DFT results

scheelite-type RbIO4, oxygen vacancy (VO)
functional: r2SCAN with HSE06 band edges
remark: further charges may be stable
emission width at 300 K (electron capture at charge +1): 0.49 eV

orthorhombic Cd4Te3S (Pmm2, #25), sulfur-site fluorine (FS)
functional: r2SCAN+rVV10 with HSE06 band edges
emission width at 300 K (hole capture at charge -1): 0.34 eV

tetragonal BaLa2PtO5 (P4/mbm, #127), lanthanum on the platinum site (LaPt)
functional: r2SCAN with HSE06 band edges
remark: further charges may be stable
emission width at 300 K (hole capture at charge 0): 0.67 eV

SrSnO3 (Cmcm), Al on Sn's site
functional: r2SCAN with HSE06 band edges
remark: further charges may be stable
emission width at 300 K (electron capture at charge 0): 0.66 eV

ZrGeO4 (I41/a), O vacancy
functional: r2SCAN with HSE06 band edges
remark: further charges may be stable
emission width at 300 K (hole capture at charge +1): 0.87 eV

MgGeAs2 (I-42d), As on Ge's site
functional: DFT-HSE06
emission width at 300 K (hole capture at charge 0): 0.24 eV

orthorhombic Ga2AlN3 (Imm2, #44), nitrogen on the gallium site (NGa)
functional: r2SCAN with HSE06 band edges
emission width at 300 K (hole capture at charge 0): 0.46 eV

rhombohedral B6As (R-3m, #166), arsenic vacancy (VAs)
functional: r2SCAN with HSE06 band edges
emission width at 300 K (electron capture at charge +1): 0.30 eV

wolframite-type MgMoO4, hydrogen in an interstitial position (H_i)
functional: r2SCAN with HSE06 band edges
remark: further charges may be stable
emission width at 300 K (hole capture at charge 0): 0.65 eV

monoclinic HfGe2O6 (C2/c, #15), germanium-site antimony (SbGe)
functional: r2SCAN with HSE06 band edges
emission width at 300 K (hole capture at charge -1): 0.74 eV

orthorhombic ZnBe2S3 (Fdd2, #43), sulfur vacancy (VS), Wyck. 16b, frac. coords. 0.02 0.42 0.62
functional: r2SCAN with HSE06 band edges
emission width at 300 K (electron capture at charge +2): 0.53 eV

sillimanite (Al2SiO5) (Pnma, #62), interstitial aluminum (Al_i)
functional: r2SCAN with HSE06 band edges
remark: further charges may be stable
emission width at 300 K (hole capture at charge +2): 0.94 eV

MgBe2S3 (Cc), Ho on Mg's site
functional: r2SCAN with HSE06 band edges
remark: further charges may be stable
emission width at 300 K (hole capture at charge 0): 0.44 eV

orthorhombic Ga4SnO7 (Pmn21, #31), tin-site antimony (SbSn)
functional: r2SCAN with HSE06 band edges
remark: further charges may be stable
emission width at 300 K (hole capture at charge 0): 0.73 eV

wollastonite (CaSiO3) (P-1, #2), calcium vacancy (VCa), on the 2i (0.03, 0.25, 0.01) site
functional: r2SCAN with HSE06 band edges
emission width at 300 K (electron capture at charge -1): 0.74 eV

Hf3SnO8 (P2), Sn vacancy
functional: r2SCAN with HSE06 band edges
emission width at 300 K (electron capture at charge -3): 0.67 eV

trigonal La2O2Se (P-3m1, #164), lanthanum-site magnesium (MgLa)
functional: r2SCAN with HSE06 band edges
remark: further charges may be stable
emission width at 300 K (electron capture at charge 0): 0.38 eV

bulk Janus 2H-MoSeS, selenium-site fluorine (FSe)
functional: r2SCAN+rVV10 with HSE06 band edges
emission width at 300 K (electron capture at charge +1): 0.31 eV

rhombohedral AuOF (R-3, #148), fluorine-site sulfur (SF)
functional: r2SCAN with HSE06 band edges
emission width at 300 K (hole capture at charge -1): 0.22 eV

4H-ZnS (P63mc, #186), zinc-site copper (CuZn), 2b site (1/3, 2/3, 0.25)
functional: DFT-HSE06
emission width at 300 K (electron capture at charge 0): 0.29 eV

tetragonal Ag2TiF6 (P42/mnm, #136), titanium-site gallium (GaTi)
functional: r2SCAN with HSE06 band edges
remark: further charges may be stable
emission width at 300 K (electron capture at charge 0): 0.61 eV

BiTeO4 (C2), Te vacancy, site 4c at 0.23 0.63 0.64
functional: r2SCAN with HSE06 band edges
remark: further charges may be stable
emission width at 300 K (hole capture at charge -2): 0.62 eV

orthorhombic RbAgSe4 (P212121, #19), selenium-site bromine (BrSe), 4a (0.19, 0.86, 0.1)
functional: r2SCAN+rVV10 with HSE06 band edges
emission width at 300 K (hole capture at charge -1): 0.36 eV

orthorhombic Sr3WN4 (Pmn21, #31), strontium vacancy (VSr), 2a (0, 0.14, 0)
functional: r2SCAN with HSE06 band edges
emission width at 300 K (electron capture at charge -1): 0.39 eV

monoclinic CsPbAsO4 (P21/m, #11), oxygen-site fluorine (FO), site multiplicity 2, Wyckoff letter e, coordinates 0.91 0.25 0.69
functional: r2SCAN with HSE06 band edges
emission width at 300 K (electron capture at charge 0): 0.78 eV

tetragonal β-Bi2O3, oxygen-site nitrogen (NO), Wyck. 4d, x/a = 0, y/b = 0.5, z/c = 0.4
functional: r2SCAN with HSE06 band edges
emission width at 300 K (electron capture at charge 0): 0.45 eV

scheelite-type SrCrO4, chromium-site phosphorus (PCr)
functional: r2SCAN with HSE06 band edges
remark: further charges may be stable
emission width at 300 K (electron capture at charge 0): 0.68 eV

γ-Y2Si2O7, yttrium-site magnesium (MgY)
functional: r2SCAN with HSE06 band edges
remark: further charges may be stable
emission width at 300 K (electron capture at charge 0): 0.81 eV

Mg2(SeO3)F2 (Pnma), N on O's site, site 4c at 0.16 0.25 0.1
functional: r2SCAN with HSE06 band edges
emission width at 300 K (electron capture at charge 0): 0.66 eV

rock-salt BaTe (Fm-3m), Na on Ba's site
functional: r2SCAN+rVV10 with HSE06 band edges
remark: further charges may be stable
emission width at 300 K (electron capture at charge 0): 0.29 eV

double perovskite Ba2YSbO6 (Fm-3m), Mn on Sb's site
functional: r2SCAN with HSE06 band edges
emission width at 300 K (hole capture at charge -2): 0.69 eV

tetragonal LaAgOS (P4/nmm, #129), sulfur vacancy (VS)
functional: r2SCAN with HSE06 band edges
remark: further charges may be stable; The perfect crystal gains by a distortion that a defect or a carrier set off in another calculation, so it is probably unstable at 0 K, and these numbers are for the undistorted form
emission width at 300 K (electron capture at charge +1): 0.38 eV